First-principles data

tetragonal NdBi2O4Cl (P4/mmm, tetragonal) was studied in MACE-MPA-0 (machine-learned potential), where its volume of the unit cell equals 144.9 Å³, its number of atoms in the cell equals 8 and its volume per atom equals 18.11 Å³.
CsRbKNaS2 (Pmm2) was studied in PBEsol, where its unit cell volume equals 187.4 Å³ and its number of atoms in the cell equals 6.
monoclinic C10H8 (P2_1/c, monoclinic) was studied in rVV10, where its cell volume (Z = 2) equals 332.1 Å³ and its volume per atom equals 9.225 Å³.
trigonal Li2BaMgAs2O8 (P-3, trigonal) was studied in PBEsol, where its unit cell volume equals 168.9 Å³ and its number of formula units Z equals 1.
Within r²SCAN, trigonal Fe2Pd6Cu (P-31m, trigonal) is found to have a unit cell volume of 127.4 Å³ and a number of atoms in the cell of 9.
Within r²SCAN, rhombohedral NaCrSe2 (R-3m, rhombohedral) is found to have a volume of the conventional unit cell (hexagonal axes, 12 atoms) of 247.7 Å³.
Y5Si4 (Pnma) was studied in r²SCAN, where its unit cell volume equals 841.0 Å³ and its number of atoms in the cell equals 36.
cubic CdTe2 (Pa-3, cubic) was studied in MACE-MPA-0+D3(BJ) (machine-learned potential), where its unit cell volume equals 363.9 Å³ and its number of formula units Z equals 4.
Within HSE06, rhombohedral La6MoO12 (R-3, rhombohedral) is found to have a volume of the conventional unit cell (hexagonal axes, Z = 3) of 904.7 Å³.
Within r²SCAN, CdZn4Se4Te (R3m) is found to have a unit cell volume (hexagonal axes) of 749.1 Å³, a number of atoms in the cell of 30 and a volume per atom of 24.97 Å³.
Within r²SCAN, hexagonal Cu9In5 (P-6m2, hexagonal) is found to have a conventional cell volume (Z = 1) of 220.8 Å³.
Within Vashishta (force field), alpha-quartz SiO2 (P3121) is found to have a unit-cell volume (Z = 3) of 113.2 Å³.
Within LDA, trigonal PbCdS2 (P3m1, trigonal) is found to have a unit cell volume (Z = 2) of 191.9 Å³.
Within r²SCAN+D3(BJ), orthorhombic BeZnSeTe (P222_1, orthorhombic) is found to have a conventional cell volume (8 atoms) of 177.9 Å³.
Within r²SCAN+rVV10, monoclinic K3GaS3 (C2/m, monoclinic) is found to have a unit-cell volume (28 atoms) of 785.1 Å³.
Within r²SCAN+rVV10, rhombohedral RbAsF6 (R-3, rhombohedral) is found to have a unit cell volume (hexagonal axes, 24 atoms) of 343.2 Å³ and a volume per atom of 14.30 Å³.
Within r²SCAN, cubic MnNi3N (Pm-3m, cubic) is found to have a conventional cell volume of 53.10 Å³ and a number of formula units Z of 1.
Within r²SCAN+SOC, trigonal Nb2TiSiC4 (P3m1, trigonal) is found to have a volume of the unit cell of 103.4 Å³ and a number of formula units Z of 1.
Within r²SCAN-L, monoclinic SrN2 (C2/c, monoclinic) is found to have a cell volume V (Z = 4) of 183.1 Å³.
Cd3ZnSe2Te2 (Amm2) was studied in r²SCAN, where its unit cell volume equals 484.6 Å³ and its number of formula units Z equals 2.
Within r²SCAN, orthorhombic Mn2Os3Si (Immm, orthorhombic) is found to have a unit cell volume (Z = 4) of 313.9 Å³.
Within r²SCAN0, trigonal Sr3As2 (P-3m1, trigonal) (remark: doubtful: it relaxed to a cell whose proportions differ from the given one's by over 8%) is found to have a unit cell volume of 167.6 Å³ and a number of atoms in the cell of 5.
orthorhombic BeAg2TiTe4 (Ama2, orthorhombic) was studied in r²SCAN, where its unit-cell volume (32 atoms) equals 927.0 Å³ and its volume per atom equals 28.97 Å³.
monoclinic Sn4GeSi3 (Cm, monoclinic) was studied in SevenNet-0 (machine-learned potential), where its cell volume V equals 448.8 Å³ and its number of formula units Z equals 2.